{"formula": "Zr4NbAu3", "sg": "P4/mmm", "xc": "r²SCAN", "plasma frequency [eV]": 3.64, "rms Fermi velocity [×10⁵ m/s]": 3.25, "resistivity times mean free path [×10⁻¹⁶ Ω m²]": 13.0, "lowest plasma frequency [eV]": 2.66, "highest plasma frequency [eV]": 4.04, "resistivity times mean free path along best axis [×10⁻¹⁶ Ω m²]": 10.6}
{"formula": "orthorhombic Sc3CuAl", "sg": "No. 63", "xc": "r²SCAN", "electrons outside the atoms per formula unit": 0.29}
{"formula": "cubic SiO2", "sg": "No. 221", "expt.": "SiO2 (phase not stated): electronic permittivity 2.3 (square of refractive index); SiO2 (quartz, P3121): refractive index 1.553 (at 589.3 nm, 293 K)", "xc": "r2SCAN shifted to the HSE06 gap", "refractive index at long wavelengths": 1.31, "electronic permittivity": 1.71, "refractive index at 589 nm": 1.31, "Abbe number": 85, "onset of direct absorption at 1 per μm [eV]": 9.16, "calculated onset above band gap [eV]": 1.79}
{"formula": "I41md TaAs(001) on Fm-3m Ag(111)", "xc": "r2SCAN+rVV10", "shortest distance across [Å]": 2.76}
{"formula": "monoclinic ordered Cs0.5Na0.5MnBr3", "sg": "No. 15", "xc": "r2SCAN+U+rVV10", "field gradient Vzz (Cs) [×10²¹ V/m²]": 3.79, "field gradient's asymmetry (Cs)": 0.63, "quadrupole coupling size (Cs) [MHz]": 0.314, "highest NQR line (Cs) [MHz]": 0.065, "field gradient Vzz (Na) [×10²¹ V/m²]": 0.23, "field gradient's asymmetry (Na)": 0.84}
{"formula": "hexagonal YRh2Si", "sg": "No. 194", "xc": "r²SCAN", "bulk modulus [GPa]": 168}
{"formula": "tetragonal YSi3", "sg": "No. 139", "xc": "r2SCAN+rVV10, from the optical spectrum", "plasma energy of the free electrons [eV]": 4.26}
{"formula": "monoclinic ordered Hg0.5Zn0.5Se0.75Te0.25", "sg": "No. 8", "case": "biaxial ε∥ = +1.2%, (001) plane", "xc": "PET-MAD-S 1.6 (machine-learned potential)", "lowest optical phonon at the zone centre (negative if imaginary) [cm⁻¹]": 20.82}
{"formula": "Y2PdGe", "sg": "Amm2", "xc": "GGA-PBEsol", "bulk modulus [GPa]": 88}
{"formula": "orthorhombic ordered Mg0.5Cd0.5Te0.5Se0.5", "sg": "No. 24", "xc": "r2SCAN + spin-orbit coupling", "undoped conductivity over relaxation time (900 K) [×10¹⁸ per Ω m s]": 0.00017}
{"formula": "YbPdH3", "sg": "Pm-3m", "xc": "r²SCAN", "electron phonon coupling lambda": 0.23, "three lowest branches share of lambda [%]": 10, "superconducting temperature [K]": 0.00, "superconducting temperature anisotropic [K]": 0.54, "Sommerfeld coefficient with phonon enhancement [mJ/(K² mol of formula units)]": 3.2, "states of both spins at Fermi level [per eV per atom]": 0.22}
{"formula": "monoclinic SrVI4", "sg": "No. 12", "xc": "r2SCAN+U+rVV10", "site moments (V) [μB]": 2.73}